Simulation summary

We ran r²SCAN on BaYPt2 (Pmmn) and found that its mass density is 9.82 g/cm^3, its E_hull (compound itself excluded from the hull) is 63 meV per atom, its cohesive energy E_c is 5.43 eV per atom and its DOS at the Fermi level is 0.53 per eV per atom.

When Sr5GeAs2 (Pnma) is calculated with r²SCAN, the mass density is 4.16 g/cm^3, the E_hull (compound itself excluded from the hull) is 23 meV per atom and the cohesive energy E_c is 3.39 eV per atom.

When AlPSe2S2 (P222) is calculated with r²SCAN+rVV10, the mass density is 2.86 g/cm^3.

As measured, RhAs (Pnma) has a density of 9.72 g/cm³ (cherepanovite). We ran r²SCAN on cherepanovite (RhAs) and found that its mass density is 9.46 g/cm^3, its E_hull (compound itself excluded from the hull) is 23 meV per atom, its cohesive energy E_c is 4.68 eV per atom and its DOS at the Fermi level is 0.43 per eV per atom.

We ran r²SCAN+rVV10 on amorphous 83.9HfO2-7.5La2O3-8.6SiO2 (mol%) (remark: a learned potential made the glass) and found that its ρ is 8.346 g/cm^3, its E is 119.354 GPa, its mean cationic coordination number ⟨CN⟩ is 6.267, its avg. bond length is 2.140 angstrom and its energy of formation is -3.685 eV per atom.

We ran r²SCAN on Mn2Pd3In (Cmmm) and found that its mass density is 9.59 g/cm^3.

When SnSc4Te7 (P-3m1) is calculated with r²SCAN+rVV10, the mass density is 5.393 g/cm^3, the average distance from each atom to its closest neighbor is 2.924 angstrom, the lattice constant a is 4.187 angstrom and the average nearest-neighbor distance at the 6-coordinate Sc site is 2.956 angstrom.

When MgZn2Fe3O8 (R-3m) is calculated with r²SCAN+U, the mass density is 5.04 g/cm^3.

When a-P10As8Se66Te16 is calculated with r²SCAN+rVV10 (remark: a learned potential made the glass), the ρ is 4.414 g/cm^3, the E is 14.969 GPa, the CN_avg is 2.230, the avg. bond length is 2.426 angstrom and the energy of formation is 0.049 eV per atom.

We ran r²SCAN on amorphous Mo63B27Zr10 (remark: a learned potential made the glass) and found that its ρ is 8.600 g/cm^3 and its energy of formation is -0.015 eV per atom.

We ran r²SCAN+U on Ti2V2O7 (C2/m) and found that its mass density is 3.86 g/cm^3.

When V2CoBeB6 (Amm2) is calculated with r²SCAN, the mass density is 5.09 g/cm^3, the E_hull (compound itself excluded from the hull) is 57 meV per atom, the cohesive energy E_c is 6.00 eV per atom and the DOS at the Fermi level is 0.30 per eV per atom.

In experiments on NiCO3 (R-3c), the density is 4.39 g/cm³ (298 K). We ran r²SCAN+U on NiCO3 (R-3c) and found that its mass density is 4.38 g/cm^3 and its E_hull (compound itself excluded from the hull) is -135 meV per atom.

We ran r²SCAN+rVV10 on GaAl3O6 (P-1) and found that its mass density is 4.29 g/cm^3, its E_hull (compound itself excluded from the hull) is 18 meV per atom and its cohesive energy E_c is 6.18 eV per atom.

When Sc3WN5 (P-1) is calculated with r²SCAN, the mass density is 5.79 g/cm^3 and the cohesive energy E_c is 6.48 eV per atom.

We ran r²SCAN on NiCoAs2S2 (P2_1) and found that its mass density is 6.16 g/cm^3, its E_hull (compound itself excluded from the hull) is 14 meV per atom, its cohesive energy E_c is 3.92 eV per atom and its DOS at the Fermi level is 0.21 per eV per atom.

We ran r²SCAN+U+rVV10 on RaFe2O3(OH)2·9H2O (P-1) and found that its mass density is 2.95 g/cm^3 and its E_hull (compound itself excluded from the hull) is 37 meV per atom.

We ran r²SCAN on Ti4GaB6 (Cmmm) and found that its mass density is 5.07 g/cm^3, its E_hull (compound itself excluded from the hull) is 55 meV per atom, its cohesive energy E_c is 6.29 eV per atom and its DOS at the Fermi level is 0.26 per eV per atom.

We ran r²SCAN on Cs2SnH6 (P-3m1) and found that its mass density is 3.945 g/cm^3, its average distance from each atom to its closest neighbor is 2.148 angstrom, its lattice constant a is 6.163 angstrom, its lattice constant c is 4.997 angstrom and its average nearest-neighbor distance at the 12-coordinate Cs site is 3.157 angstrom.

In the lab, Cu (Fm-3m) shows a density of 8.89 g/cm³ (fcc, 293 K) and a cohesive energy of 336 kJ/mol (fcc). When Cu is calculated with r²SCAN, the mass density is 9.26 g/cm^3, the E_hull (compound itself excluded from the hull) is 1 meV per atom, the cohesive energy E_c is 3.89 eV per atom and the DOS at the Fermi level is 0.29 per eV per atom.

We ran r²SCAN on amorphous Ni80Al20 (remark: a learned potential made the glass) and found that its ρ is 7.768 g/cm^3, its CN_avg is 12.265, its avg. bond length is 2.501 angstrom and its energy of formation is -0.169 eV per atom.

When Sr2SnC3 (C2/m) is calculated with r²SCAN+rVV10, the mass density is 4.02 g/cm^3, the E_hull (compound itself excluded from the hull) is -11 meV per atom, the cohesive energy E_c is 5.48 eV per atom and the DOS at the Fermi level is 0.15 per eV per atom.

When RhPtBe4 (F222) is calculated with revTPSS, the mass density is 9.19 g/cm^3 and the DOS at the Fermi level is 0.24 per eV per atom.

When HfAl3Si (P4/nmm) is calculated with r²SCAN, the mass density is 5.64 g/cm^3, the E_hull (compound itself excluded from the hull) is 129 meV per atom, the cohesive energy E_c is 4.58 eV per atom and the DOS at the Fermi level is 0.28 per eV per atom.

When amorphous Ge28Se49S23 is calculated with r²SCAN+rVV10 (remark: a learned potential made the glass), the ρ is 3.642 g/cm^3, the E is 13.673 GPa, the CN_avg is 2.567, the avg. bond length is 2.325 angstrom and the energy of formation is -0.190 eV per atom.

When Mg24HgZn7O32 (P4/mmm) is calculated with r²SCAN, the mass density is 4.74 g/cm^3, the E_hull (compound itself excluded from the hull) is 48 meV per atom and the cohesive energy E_c is 4.78 eV per atom.

When AuCuSb (F-43m) is calculated with r²SCAN, the mass density is 10.34 g/cm^3, the average distance from each atom to its closest neighbor is 2.712 angstrom, the lattice constant a is 6.262 angstrom and the average nearest-neighbor distance at the 4-coordinate Cu site is 2.712 angstrom.

We ran r²SCAN on Sc2CoRh (P4/mmm) and found that its mass density is 6.48 g/cm^3, its cohesive energy E_c is 5.24 eV per atom and its DOS at the Fermi level is 0.266 per eV per atom.

We ran r²SCAN on Ca2LaInSi (I4mm) and found that its mass density is 4.048 g/cm^3, its average distance from each atom to its closest neighbor is 2.959 angstrom, its lattice constant a is 4.671 angstrom, its lattice constant c is 13.61 angstrom and its average nearest-neighbor distance at the 8-coordinate Ca site is 3.222 angstrom.

We ran r²SCAN+rVV10 on Sr2Pd4AuBi3 (P-4m2) and found that its mass density is 9.85 g/cm^3.

As measured, Th (Fm-3m) has a density of 11.6 g/cm³ (298 K) and a cohesive energy of 5.96 eV per atom (heat of atomization). When fcc Th is calculated with r²SCAN, the mass density is 12.04 g/cm^3, the E_hull (compound itself excluded from the hull) is -3 meV per atom, the cohesive energy E_c is 5.94 eV per atom and the DOS at the Fermi level is 1.16 per eV per atom.

When a-Hf0.83Al0.17O1.775N0.093 is calculated with r²SCAN+rVV10 (remark: a learned potential made the glass), the ρ is 8.80 g/cm^3.